Computed values

With DFT (r2SCAN), we obtain for Sc4TiO4Se4 (space group C2/m) a convex hull distance ΔE_hull of 47 meV per atom, a cohesive energy of 5.99 eV per atom and a theoretical density of 4.70 g/cm3.